* Pca21 Bi2MoO6(110) on P4/nmm CaHI(001): r2SCAN+rVV10 with HSE06 band edges valence band discontinuity ΔE_v (positive if higher in the film) -0.398 eV, conduction band discontinuity ΔE_c (positive if higher in the film) -1.27 eV
* P63/m AcCl3(10-11) on Fd-3m Si(100): r2SCAN+rVV10 with HSE06 band edges valence band discontinuity ΔE_v (positive if higher in the film) -3.49 eV, conduction band discontinuity ΔE_c (positive if higher in the film) 1.67 eV
* HfS2(0001)/rhombohedral Al2O3(0001) heterojunction: r2SCAN+rVV10 with HSE06 band edges valence band discontinuity ΔE_v (positive if higher in the film) 0.520 eV, conduction band discontinuity ΔE_c (positive if higher in the film) -5.83 eV
* GdVO4(100)/hexagonal MoTe2(0001) heterojunction: r2SCAN+rVV10 with HSE06 band edges (remark: 4f levels left out) valence band discontinuity ΔE_v (positive if higher in the film) -3.45 eV, conduction band discontinuity ΔE_c (positive if higher in the film) -0.20 eV
* LiZnP(110)/WSe2(0001) heterojunction: r2SCAN+rVV10 with HSE06 band edges valence band discontinuity ΔE_v (positive if higher in the film) 0.634 eV, conduction band discontinuity ΔE_c (positive if higher in the film) 1.07 eV
* cubic CdS(110)/K3Sb(0001) heterojunction: r2SCAN+rVV10 with HSE06 band edges valence band discontinuity ΔE_v (positive if higher in the film) -2.08 eV, conduction band discontinuity ΔE_c (positive if higher in the film) -0.837 eV
* hexagonal MoS2(0001)/Cr2O3(0001) heterojunction: r2SCAN+rVV10 with HSE06 band edges valence band discontinuity ΔE_v (positive if higher in the film) 0.81 eV, conduction band discontinuity ΔE_c (positive if higher in the film) -2.29 eV
* P63mc BeO(10-10) on C2/c CaAl4O7(100): r2SCAN+rVV10 with HSE06 band edges valence band discontinuity ΔE_v (positive if higher in the film) 0.07 eV, conduction band discontinuity ΔE_c (positive if higher in the film) 3.79 eV
* RbLuO2(0001)/RbTmO2(0001) heterojunction, lattice match 2: r2SCAN+rVV10 with HSE06 band edges (remark: 4f levels left out) valence band discontinuity ΔE_v (positive if higher in the film) -0.0486 eV, conduction band discontinuity ΔE_c (positive if higher in the film) 0.00481 eV
* CaCrO4(100)/Sr3SiO5(101) heterojunction: r2SCAN+rVV10 with HSE06 band edges valence band discontinuity ΔE_v (positive if higher in the film) -1.79 eV, conduction band discontinuity ΔE_c (positive if higher in the film) -3.84 eV
* Ag2MoO4(110)/Y2GeO5(20-1) heterojunction: r2SCAN+rVV10 with HSE06 band edges valence band discontinuity ΔE_v (positive if higher in the film) 0.777 eV, conduction band discontinuity ΔE_c (positive if higher in the film) -1.59 eV
* MgB4(101)/AlSb(110) heterojunction: r2SCAN+rVV10 with HSE06 band edges valence band discontinuity ΔE_v (positive if higher in the film) 0.59 eV, conduction band discontinuity ΔE_c (positive if higher in the film) -0.29 eV